First-principles data

* VW₇ [#166]: DFT (r2SCAN) nearest neighbours (V–W) 2.71 Å
* Sr5Ga6O14 [P21/c], at 300 K: DFT (r2SCAN) lattice thermal conductivity 1.4 W/(m K), isotopically pure lattice thermal conductivity 1.5 W/(m K), lattice thermal conductivity in 100 nm grains 1.3 W/(m K), lattice thermal diffusivity 0.64 mm²/s, isochoric heat capacity 2.25 MJ/(m³ K), heat capacity weighted anharmonic linewidth percent of frequency 3.3